rhombohedral Mg₂Cd₂S₃Se (R3m)
functional: PBEsol
B0: 56 GPa

tetragonal MgMnCo₂C (P4/mmm)
functional: r2SCAN
B0: 131 GPa

trigonal Mg₂ZnO₃ (P3̄m1)
functional: r2SCAN
B0: 175 GPa

cubic MgTiPtCu (F4̄3m)
functional: PBEsol
B0: 144 GPa